Calculated properties

crystal  space group  functional  result
CrN  P-6m2, no. 187  TPSS  unit cell volume 16.05 Å³; number of formula units Z 1
Pt2Al2GeO6H  P3m1, no. 156  r²SCAN+D4  unit cell volume (12 atoms) 121.2 Å³
CsSnCO3F  P-6m2, no. 187  PBE  unit cell volume 127.6 Å³; number of formula units Z 1
PdMgO3  R-3, no. 148  PBEsol  unit cell volume (hexagonal axes) 314.1 Å³; number of formula units Z 6
NiCoSi4  C2/m, no. 12  PBE  unit cell volume 311.6 Å³; number of atoms in the cell 24
NbBa2S2Se2  I4/mmm, no. 139  TPSS  unit cell volume (Z = 2) 384.0 Å³
Zr4Hf4N  P3m1, no. 156  PBE  unit cell volume (9 atoms) 187.7 Å³; volume per atom 20.85 Å³
RbAgC2  P4/mmm  PBE0  unit cell volume 110.0 Å³; number of atoms in the cell 4